First-principles data

| Formula | Symmetry | Case | Functional | Result |
|---|---|---|---|---|
| rubidium scandium oxide (Rb2Sc4O7) | No. 162 | - | Boltzmann equation in the hybrid HSE06 | relative coherence contribution to the lattice thermal conductivity at 300 K (BTE, HSE06) 14.20 %; anisotropy factor κ_lat(max)/κ_lat(min) at T = 300 K from the BTE with the HSE06 hybrid functional 1.04; κL along the lowest-κL direction (HSE06, 300 K) 2.99 W/m-K; average phonon linewidth-to-frequency ratio at 300 K from the Boltzmann transport equation with HSE06 2.76 %; direction-averaged lattice thermal conductivity κ_lat at 300 K from the HSE06 phonon BTE 3.08 W/m-K |
| intermetallic EuFe4Al8 | No. 139 | - | r2SCAN meta-GGA | interband imaginary permittivity ε″ at 3 eV 16; interband imaginary permittivity ε″ at 5 eV 12 |
| Mn(SO4)F | No. 15 | - | r2SCAN+U | conduction-band effective mass 0.71 mₑ |
| Ho2C2Te | C2/c | temperature: 300, mass of: Ho, mass: 232.0 | Boltzmann equation in r2SCAN, with Ho's mass set to 232 | mean phonon Γ/ω at 300 K (r2SCAN BTE, atomic mass of one species altered) 3.30 %; wave-like tunneling fraction of the lattice thermal conductivity at 300 K from the Boltzmann transport equation in r2SCAN with the mass of one element altered 6.00 %; r2SCAN BTE 4ph share of heat-carrying phonon scattering at T = 300 K with mass substitution on one element 12.0 %; Λ50 at 300 K (phonon BTE, r2SCAN, mass of one element changed) 10.5 nm |
| silver arsenide (Ag2As3) | No. 12 | - | r2SCAN meta-GGA | single-crystal elastic constant C44 26.4 GPa; single-crystal elastic constant C55 23.8 GPa; single-crystal elastic constant C66 2.8 GPa; single-crystal elastic constant C15 -15.9 GPa; single-crystal elastic constant C25 -1.7 GPa; single-crystal elastic constant C35 -3.6 GPa |
| rhodium arsenide (Rh3As2) | No. 115 | - | r2SCAN meta-GGA | absorption cross section per unit volume of a small sphere in water from 400 to 700 nm 12 μm²/μm³; absorption cross section per unit volume of a small sphere in water from 700 to 1350 nm 5.1 μm²/μm³ |
| Pt2TiTeSe5 | Cm | on the lattice of Pt2PdTeSe5 | DFT (PBEsol) | theoretical band gap 0.00 eV |
| Ta3PdN | Cmcm | - | r2SCAN meta-GGA | electric field gradient Vzz at N 0.54 ×10²¹ V/m²; N quadrupolar asymmetry parameter ηQ 0.56; magnitude of CQ(N) 0.268 MHz; highest N NQR frequency 0.238 MHz |